Calculated properties

At the G0W0 from r2SCAN level, inverse spinel CoGa2O4 (No. 74) (r2SCAN+U relaxed structure) shows a computed minimum vertical gap between the valence and conduction bands of 2.20 eV. At the r2SCAN+rVV10 level, Sc(NO3)2(OH)·3H2O (P-1) shows a Pugh ratio (K/G) of 2.08, a P-wave velocity VP of 4.13 km/s, a shear wave velocity of 2.24 km/s, a vm of 2.49 km/s, a characteristic Debye temperature Θ of 351 K and a glass limit of κ_lat of 1.1 W m⁻¹ K⁻¹. At the r²SCAN level, MnSc2Si (No. 38) shows a 11 component of the elastic stiffness tensor in Voigt notation of 167 GPa, a 12 component of the elastic stiffness tensor in Voigt notation of 78.4 GPa, a 13 component of the elastic stiffness tensor in Voigt notation of 42.0 GPa, a 22 component of the elastic stiffness tensor in Voigt notation of 71.8 GPa, a 23 component of the elastic stiffness tensor in Voigt notation of 50.1 GPa and a 33 component of the elastic stiffness tensor in Voigt notation of 170 GPa. According to r²SCAN, HS2V (No. 160) (uniaxial [1-100] strain of +3%) (remark: doubtful) has an average electron effective mass of 1.10 m_e.